First-principles data

trigonal In$_2$AlN$_3$ (#156) by GGA-PBEsol -> θ$_D$^el 453.9 K
rhombohedral AlBNSb (#160) by LDA -> θ$_D$^el 471.4 K
trigonal ordered AlAs$_{0.75}$Sb$_{0.25}$ (#156) by GGA-PBEsol -> θ$_D$^el 342.3 K, direction-averaged hole mass m$_h$ (harmonic mean) 0.260 m_e
NiAs-type ScTe by PW91 -> θ$_D$^el 273.5 K
tetragonal TiAg$_3$ (#123) by GGA-PBEsol -> θ$_D$^el 255.4 K
Sr2PBr (R-3m) by GGA-PBEsol -> θ$_D$^el 242.5 K
rutile GeO$_2$ by GGA-PBEsol -> θ$_D$^el 723.7 K [observed: Debye temperature = 870 K (tetragonal)]
hexagonal MoAl$_2$ (#191) by r²SCAN+SOC -> θ$_D$^el 504.0 K
hexagonal LaLuO$_3$ (#187) by GGA-PBEsol -> θ$_D$^el 314.0 K
wurtzite ZnO, at a pressure of 4 GPa by GGA-PBEsol -> θ$_D$^el 369.6 K [observed: ZnO (wurtzite, P63mc) at ambient pressure: Debye temperature = 416 K (extrapolated to 0 K)]
trigonal TiSiC$_2$ (#156) by GGA-PBEsol -> θ$_D$^el 685.5 K
orthorhombic Ti$_2$CSi (#26) by GGA-PBEsol -> θ$_D$^el 771.9 K
HfZrCN (P3m1), 1 + 1 superlattice by MACE-MPA-0 (machine-learned potential) -> θ$_D$^el 526.8 K
trigonal SrGaGeH (#156) by GGA-PBEsol -> θ$_D$^el 356.0 K
tetragonal LiBeSb (#129) by GGA-PBEsol -> θ$_D$^el 293.6 K
tetragonal CuIr (#123), 1/1 superlattice by GGA-PBE -> θ$_D$^el 301.1 K
anti-CdCl2-type Cs$_2$O, at a pressure of 1.5 GPa by GGA-PBEsol -> θ$_D$^el 131.7 K
MgCd2Te3 (P3m1) by GGA-PBEsol -> θ$_D$^el 165.8 K
rhombohedral ordered Zr$_{0.5}$Ti$_{0.5}$N (#166) by GGA-PBEsol -> θ$_D$^el 766.5 K
TiMo2Al (P4/mmm) by r²SCAN -> θ$_D$^el 449.9 K
tetragonal KInSe$_2$ (#140) by GGA-PBEsol -> θ$_D$^el 187.2 K
hexagonal ScS (#194) by GGA-PBEsol -> θ$_D$^el 548.9 K
MgGeN2 (P3m1), +0.75% biaxial strain in the (0001) plane by GGA-PBEsol -> θ$_D$^el 584.1 K
trigonal GaBP$_2$ (#156) by GGA-PBEsol -> θ$_D$^el 610.2 K
trigonal HfNbN (#156) by GGA-PBEsol -> θ$_D$^el 445.0 K
cubic CoCuAl$_2$ (#225) by r²SCAN -> θ$_D$^el 510.4 K
wurtzite MgO (P63mc) by PET-OMAD-S (machine-learned potential) -> θ$_D$^el 562.3 K [observed: MgO (periclase, Fm-3m): Debye temperature = 946 K (single crystal)]
TiHfCP (P4/mmm) by r²SCAN -> θ$_D$^el 539.5 K